First-principles data

We ran r2SCAN on YCo2Sn2 (P21/m) and found that its cell volume V (10 atoms) is 193.5 Å³.
We ran PET-OMat-S (machine-learned potential) on In3AlNP3 (Cm) and found that its cell volume V is 347.7 Å³ and its number of atoms in the cell is 16.